Simulation summary

ordered Cd₀.₂₅Hg₀.₇₅Te in R3m; r2SCAN meta-GGA; unit cell volume (hexagonal axes): 850.7 Å³; number of atoms in the cell: 24
spinel Mg₂GeO₄; r2SCAN+U; unit cell volume: 561.1 Å³; number of atoms in the cell: 56
AlPSe₃S in P1; r2SCAN+rVV10; unit cell volume: 149.6 Å³; number of atoms in the cell: 6
TiSSe in P3̄m1; GFN1-xTB (tight binding) (remark: doubtful: it relaxed to a cell whose proportions differ from the given one's by over 8%); unit cell volume (12 atoms): 216.2 Å³; volume per atom: 18.02 Å³
MoGaO₄ in P2₁/c; r2SCAN+U; unit cell volume: 127.6 Å³; number of atoms in the cell: 12
RbI in P6₃/mmc; DFT (PBEsol); unit cell volume (4 atoms): 194.6 Å³
Al₆N₅Sb in R3; r2SCAN meta-GGA; unit cell volume (hexagonal axes): 454.2 Å³; number of formula units Z: 3
TlCsF₂ in P4/mmm; DFT (PBEsol); unit cell volume: 95.06 Å³; number of formula units Z: 1